Calculated properties

Within r2SCAN, Nb2FeB2 (Cmmm, #65) is found to have a reflectivity at 450 nm of 50 %, a reflectivity at 550 nm of 51 %, a reflectivity at 633 nm of 52 % and a reflectivity at 650 nm of 52 %. BiSb2Te3 (P-3m1) was studied in r2SCAN+rVV10, where its reflectivity at 450 nm equals 75 %, its reflectivity at 550 nm equals 71 %, its reflectivity at 633 nm equals 69 % and its reflectivity at 650 nm equals 68 %. Within r2SCAN, ScPt2Au (P4/mmm) is found to have a reflectivity at 450 nm of 70 %, a reflectivity at 550 nm of 66 %, a reflectivity at 633 nm of 64 % and a reflectivity at 650 nm of 63 %. Pd12Sn3As (P4/mmm, #123) was studied in r2SCAN, where its reflectivity at 450 nm equals 65 %, its reflectivity at 550 nm equals 67 %, its reflectivity at 633 nm equals 66 % and its reflectivity at 650 nm equals 66 %. La2Fe2O7 (Fd-3m, #227) was studied in r2SCAN+U, where its reflectivity at 450 nm equals 29 %, its reflectivity at 550 nm equals 19 %, its reflectivity at 633 nm equals 15 % and its reflectivity at 650 nm equals 14 %. L10 MnAl was studied in r2SCAN, where its reflectivity at 450 nm equals 46 %, its reflectivity at 550 nm equals 48 %, its reflectivity at 633 nm equals 53 % and its reflectivity at 650 nm equals 54 %. Within r2SCAN, CaLaCuAl (F-43m, #216) is found to have a reflectivity at 450 nm of 61 %, a reflectivity at 550 nm of 57 %, a reflectivity at 633 nm of 53 % and a reflectivity at 650 nm of 52 %. Within r2SCAN+rVV10, BaSrCu2Sb2 (P-3m1) is found to have a reflectivity at 450 nm of 43 %, a reflectivity at 550 nm of 49 %, a reflectivity at 633 nm of 48 % and a reflectivity at 650 nm of 48 %. Ca2LaAu3 (Cmmm, #65) was studied in r2SCAN, where its reflectivity at 450 nm equals 21 %, its reflectivity at 550 nm equals 66 %, its reflectivity at 633 nm equals 66 % and its reflectivity at 650 nm equals 66 %. LaRhAs2 (Cmcm, #63) was studied in r2SCAN, where its reflectivity at 450 nm equals 45 %, its reflectivity at 550 nm equals 47 %, its reflectivity at 633 nm equals 47 % and its reflectivity at 650 nm equals 47 %. Ca4Ag5Au2 (P2/m, #10) was studied in r2SCAN, where its reflectivity at 450 nm equals 60 %, its reflectivity at 550 nm equals 65 %, its reflectivity at 633 nm equals 67 % and its reflectivity at 650 nm equals 67 %. Sn3IrS8 (R-3m, #166) was studied in r2SCAN+rVV10, where its reflectivity at 450 nm equals 30 %, its reflectivity at 550 nm equals 25 %, its reflectivity at 633 nm equals 25 % and its reflectivity at 650 nm equals 25 %. NbNi9Al2 (P4/mmm) was studied in r2SCAN, where its reflectivity at 450 nm equals 60 %, its reflectivity at 550 nm equals 63 %, its reflectivity at 633 nm equals 65 % and its reflectivity at 650 nm equals 66 %. Within r2SCAN, SrPd6Al4 (P-6m2, #187) is found to have a reflectivity at 450 nm of 49 %, a reflectivity at 550 nm of 53 %, a reflectivity at 633 nm of 58 % and a reflectivity at 650 nm of 60 %. Within r2SCAN, NiAu6Zn12 (R-3m, #166) is found to have a reflectivity at 450 nm of 72 %, a reflectivity at 550 nm of 74 %, a reflectivity at 633 nm of 70 % and a reflectivity at 650 nm of 69 %. Ag6Zn (R-3m, #166) was studied in r2SCAN, where its reflectivity at 450 nm equals 92 %, its reflectivity at 550 nm equals 95 %, its reflectivity at 633 nm equals 96 % and its reflectivity at 650 nm equals 96 %. Ca6MgAg (I4/mmm, #139) was studied in r2SCAN, where its reflectivity at 450 nm equals 54 %, its reflectivity at 550 nm equals 67 %, its reflectivity at 633 nm equals 76 % and its reflectivity at 650 nm equals 78 %. Within r2SCAN, Y2NiPd (P21/m) is found to have a reflectivity at 450 nm of 47 %, a reflectivity at 550 nm of 54 %, a reflectivity at 633 nm of 54 % and a reflectivity at 650 nm of 54 %. Hf2Cu2Sn (Cmmm, #65) was studied in r2SCAN, where its reflectivity at 450 nm equals 49 %, its reflectivity at 550 nm equals 52 %, its reflectivity at 633 nm equals 53 % and its reflectivity at 650 nm equals 52 %. Within r2SCAN, PaTc2Ga (P4/mmm) is found to have a reflectivity at 450 nm of 54 %, a reflectivity at 550 nm of 55 %, a reflectivity at 633 nm of 51 % and a reflectivity at 650 nm of 51 %. Zr3Pd4P4 (Immm, #71) was studied in r2SCAN, where its reflectivity at 450 nm equals 50 %, its reflectivity at 550 nm equals 47 %, its reflectivity at 633 nm equals 50 % and its reflectivity at 650 nm equals 50 %. Within r2SCAN, Sc3Cu4Ga4 (Immm, #71) is found to have a reflectivity at 450 nm of 51 %, a reflectivity at 550 nm of 52 %, a reflectivity at 633 nm of 54 % and a reflectivity at 650 nm of 54 %. Ca8Au2Al (C2/m, #12) was studied in r2SCAN, where its reflectivity at 450 nm equals 60 %, its reflectivity at 550 nm equals 64 %, its reflectivity at 633 nm equals 65 % and its reflectivity at 650 nm equals 66 %. Within r2SCAN, Ga4Sn (I4/mmm, #139) is found to have a reflectivity at 450 nm of 84 %, a reflectivity at 550 nm of 84 %, a reflectivity at 633 nm of 84 % and a reflectivity at 650 nm of 84 %. Within r2SCAN, Ba2Mg6CuZn (Fm-3m, #225) is found to have a reflectivity at 450 nm of 60 %, a reflectivity at 550 nm of 57 %, a reflectivity at 633 nm of 56 % and a reflectivity at 650 nm of 56 %. HfTiAs (P4/nmm, #129) was studied in r2SCAN, where its reflectivity at 450 nm equals 50 %, its reflectivity at 550 nm equals 48 %, its reflectivity at 633 nm equals 53 % and its reflectivity at 650 nm equals 54 %. Within r2SCAN, SrCa2LaCu (P4/mmm, #123) is found to have a reflectivity at 450 nm of 55 %, a reflectivity at 550 nm of 65 %, a reflectivity at 633 nm of 64 % and a reflectivity at 650 nm of 65 %. SrMgZnSn2 (I-4m2, #119) was studied in r2SCAN, where its reflectivity at 450 nm equals 54 %, its reflectivity at 550 nm equals 58 %, its reflectivity at 633 nm equals 52 % and its reflectivity at 650 nm equals 51 %. Within r2SCAN, BaMgCu (I4/mmm, #139) is found to have a reflectivity at 450 nm of 58 %, a reflectivity at 550 nm of 60 %, a reflectivity at 633 nm of 69 % and a reflectivity at 650 nm of 71 %. Ba3Mg2Zn4 (C2/m, #12) was studied in r2SCAN, where its reflectivity at 450 nm equals 51 %, its reflectivity at 550 nm equals 50 %, its reflectivity at 633 nm equals 63 % and its reflectivity at 650 nm equals 64 %. Within r2SCAN+rVV10, CaHfBi2 (R-3m, #166) is found to have a reflectivity at 450 nm of 38 %, a reflectivity at 550 nm of 33 %, a reflectivity at 633 nm of 42 % and a reflectivity at 650 nm of 45 %. Within r2SCAN, Sr2Pd6ZnAs (C2/m, #12) is found to have a reflectivity at 450 nm of 52 %, a reflectivity at 550 nm of 51 %, a reflectivity at 633 nm of 50 % and a reflectivity at 650 nm of 49 %.